Computed values

InO6Sc3 in No. 8, Sc-site Zn (site 1 of 3), 11.1% Zn substitution by DFT (PBEsol) → net spin moment of the cell 1 μB, largest spin moment on one atom 0.173 μB
F6InMo in No. 148, Mo-site W, 1 out of 4 by MS1 → net spin moment of the cell 6 μB, largest spin moment on one atom 2.597 μB
cubic perovskite strontium ferrate(IV), O-site S, 1 out of 24 by HSE06 hybrid DFT → net spin moment of the cell 32.11 μB, largest spin moment on one atom 3.653 μB
tricopper nitride in No. 221, Cu-site W, 1 out of 24 by DFT (PBEsol) (remark: doubtful: the moment doesn't fit the electron count, so bands are partly filled on this k-mesh) → net spin moment of the cell 1.444 μB, largest spin moment on one atom 0.512 μB
scheelite zirconium orthogermanate, Ge-site Ag, 1 out of 4 by MS2 → net spin moment of the cell 1 μB, largest spin moment on one atom 0.272 μB
MoS2Se2W in No. 25, S-site F (next to 1 Mo and 2 W), 1 out of 8 by r2SCAN meta-GGA → net spin moment of the cell 1 μB, largest spin moment on one atom 0.699 μB
VCoGe in F-43m, neutral Ge-on-V antisite, 24-atom cell by OFR2 → net spin moment of the cell 0.996 μB, largest spin moment on one atom 0.109 μB
Al7AsP6 in No. 44, Al-site Si (site 1 of 4), 1 out of 14 by DFT (PBEsol) (remark: doubtful) → net spin moment of the cell 0.287 μB, largest spin moment on one atom 0.013 μB